Simulation summary

When Y2Pd3Au3 [R32] is calculated with r²SCAN, the abs. cross section per particle volume (small sphere in water, 400–700 nm) is 16 μm²/μm³ and the abs. cross section per particle volume (small sphere in water, 700–1350 nm) is 7.4 μm²/μm³.

We ran r²SCAN on SrZnGa [Imm2] and found that its abs. cross section per particle volume (small sphere in water, 400–700 nm) is 17 μm²/μm³ and its abs. cross section per particle volume (small sphere in water, 700–1350 nm) is 5.1 μm²/μm³.

We ran r²SCAN on Sr2Ag3Au [Fmmm] and found that its abs. cross section per particle volume (small sphere in water, 400–700 nm) is 30 μm²/μm³ and its abs. cross section per particle volume (small sphere in water, 700–1350 nm) is 10 μm²/μm³.

We ran r2SCAN+rVV10 on InSn2Te3 [Immm] and found that its abs. cross section per particle volume (small sphere in water, 400–700 nm) is 9.7 μm²/μm³ and its abs. cross section per particle volume (small sphere in water, 700–1350 nm) is 3.0 μm²/μm³.

When yttrium monotelluride [P-6m2] is calculated with r2SCAN+rVV10, the abs. cross section per particle volume (small sphere in water, 400–700 nm) is 12 μm²/μm³ and the abs. cross section per particle volume (small sphere in water, 700–1350 nm) is 3.3 μm²/μm³.

When ErNi4Cd [F-43m] is calculated with r²SCAN, the abs. cross section per particle volume (small sphere in water, 400–700 nm) is 22 μm²/μm³ and the abs. cross section per particle volume (small sphere in water, 700–1350 nm) is 4.0 μm²/μm³.

We ran r²SCAN on Mg3Au2Al7 [R-3m] and found that its abs. cross section per particle volume (small sphere in water, 400–700 nm) is 7.1 μm²/μm³ and its abs. cross section per particle volume (small sphere in water, 700–1350 nm) is 2.1 μm²/μm³.

We ran r²SCAN on Rh2Ir3Cu [C2/c] and found that its abs. cross section per particle volume (small sphere in water, 400–700 nm) is 7.9 μm²/μm³ and its abs. cross section per particle volume (small sphere in water, 700–1350 nm) is 1.6 μm²/μm³.